| Formula | Space group | Method | Result |
|---|---|---|---|
| ZrIr2 intermetallic | Fd-3m | DFT (r2SCAN) | enthalpy of formation -0.74 eV per atom |
| lithium manganese oxide (Li4Mn5O10) | C2/m | r²SCAN+U | theoretical density 4.29 g cm⁻³; formation energy with respect to competing phases 74 meV/atom; DOS at the Fermi level 0.16 per eV per atom |
| perovskite LiNiH3 | - | DFT (r2SCAN) | average volume per atom 6.7 Å³/atom |
| BeBrCl | Cmc2_1 | r²SCAN, of the electrons alone, at long wavelengths | refractive index anisotropy (Δn) 0.093; n 1.747 |